{"formula": "VRh6Pd", "sg": "P4/mmm", "xc": "r2SCAN", "conventional cell volume [Å³]": 109.8, "number of atoms in the cell": 8}
{"formula": "Y2B4C", "sg": "Pbam", "xc": "r2SCAN", "conventional cell volume [Å³]": 322.3, "number of formula units Z": 4}
{"formula": "AgInTe2 (silver indium ditelluride)", "sg": "P-4m2", "xc": "PBEsol", "conventional cell volume (4 atoms) [Å³]": 132.1}
{"formula": "YSc2BN4", "sg": "I-4m2", "xc": "PBEsol", "conventional cell volume [Å³]": 179.8, "number of atoms in the cell": 16, "volume per atom [Å³]": 11.24}
{"formula": "In2GaP2Bi", "sg": "P3m1", "xc": "PBEsol", "conventional cell volume [Å³]": 163.7, "number of formula units Z": 1}
{"formula": "CuFe2O4 (copper(II) ferrite)", "sg": "Imma", "xc": "r2SCAN+U", "conventional cell volume [Å³]": 1191, "number of atoms in the cell": 112, "volume per atom [Å³]": 10.63}
{"formula": "Tl3Cd2Cl7", "sg": "I4/mmm", "xc": "PBEsol", "conventional cell volume [Å³]": 674.9, "number of atoms in the cell": 24, "volume per atom [Å³]": 28.12}
{"formula": "LuAl3", "sg": "P63/mmc", "xc": "r2SCAN", "conventional cell volume (8 atoms) [Å³]": 147.5, "volume per atom [Å³]": 18.44}